Simulation summary

[SevenNet-0 (machine-learned potential)] rutile TiO2 (P42/mnm, #136): unit cell volume = 64.22 Å³, number of formula units Z = 2
[r2SCAN] Ca3Mn2Cu2P4 (P-3m1, #164): unit cell volume = 206.6 Å³, number of atoms in the cell = 11
[r2SCAN] BaZn2(SeO3)2Cl2 (R-3m, #166): unit cell volume (hexagonal axes) = 649.0 Å³, number of atoms in the cell = 39
[HSE06] Y2Ir2Cu (Immm, #71): unit cell volume = 195.2 Å³, number of formula units Z = 2
[r2SCAN+U] Lu3Cu2FeO7 (P3m1, #156): unit cell volume (Z = 1) = 177.1 Å³
[PET-OMAD-S (machine-learned potential)] Nb3W4Mo (I4/mmm): unit cell volume = 520.4 Å³, number of atoms in the cell = 32, volume per atom = 16.26 Å³
[r2SCAN+D3(BJ)-ATM] Hg3ZnS2Te2 (Amm2, #38): unit cell volume = 454.3 Å³, number of formula units Z = 2
[PET-OMat-S+D3(BJ) (machine-learned potential)] MgZn2SSe2 (Imm2): unit cell volume = 270.6 Å³, number of atoms in the cell = 12
[PET-MAD-S 1.6+D3(BJ) (machine-learned potential)] BeHg3Zn2S6 (Cm): unit cell volume (Z = 2) = 512.1 Å³
[PET-OMAD-S (machine-learned potential)] SnSiGe2 (R3m, #160): unit cell volume (hexagonal axes) = 296.6 Å³, number of formula units Z = 3
[PET-OMAD-S (machine-learned potential)] HfSnSe4 (I41/a, #88): unit cell volume (Z = 4) = 571.9 Å³
[HSE06] RaMgAsH (P3m1, #156): unit cell volume (Z = 1) = 95.50 Å³
[r2SCAN] ThCu2Sn2 (P4/nmm, #129): unit cell volume = 207.8 Å³, number of formula units Z = 2, volume per atom = 20.78 Å³
[r2SCAN+rVV10] NiFeSe4 (P21/c, #14): unit cell volume = 202.7 Å³, number of atoms in the cell = 12
[r2SCAN+rVV10] Ni2InSn (P-6m2, #187): unit cell volume (4 atoms) = 67.71 Å³
[r2SCAN] Ni5CuGaTe2 (I4mm, #107): unit cell volume (18 atoms) = 269.8 Å³